Simulation summary

Task: estimate the r²SCAN result for a-B₀.₅₅Zr₀.₂₁Si₀.₁₈Al₀.₀₆O₀.₈₆₅N₀.₅₅₃ (remark: a learned potential made the glass).
Answer: static dielectric constant 8.512

Q: What does r²SCAN give for amorphous 56.1SiO₂·25.9Al₂O₃·18B₂O₃ (remark: a learned potential made the glass)?
A: The static dielectric constant is 4.866.

Q: What does r²SCAN give for amorphous 65.6HfO₂·31.8ZrO₂·2.6Ta₂O₅ (remark: a learned potential made the glass)?
A: The static dielectric constant is 20.6.

Q: What does r²SCAN+rVV10 give for a-As₂₅Sb₁₄Se₆₁ (remark: a learned potential made the glass)?
A: The static dielectric constant is 14.6.

Q: What does r²SCAN give for amorphous 79.5SiO₂·13.3Al₂O₃·7.2La₂O₃ (remark: a learned potential made the glass)?
A: The static dielectric constant is 7.102.

Task: estimate the r²SCAN result for a-Ge₂₈Te₄₇S₂₅ (remark: a learned potential made the glass).
Answer: static dielectric constant 15.122

Task: estimate the r²SCAN result for a-Ge₃₉Se₃₃S₂₈ (remark: a learned potential made the glass).
Answer: static dielectric constant 11.007

Q: What does r²SCAN give for amorphous 48.8SiO₂·22B₂O₃·29.3BaO (remark: a learned potential made the glass)?
A: The static dielectric constant is 7.078.

Q: What does r²SCAN give for a-Si₃₄Te₆₆ (remark: a learned potential made the glass)?
A: The static dielectric constant is 10.604.

Task: estimate the r²SCAN result for amorphous SiAlOxNy (Si:Al = 88:12, O:N = 15:85) (remark: a learned potential made the glass).
Answer: static dielectric constant 8.325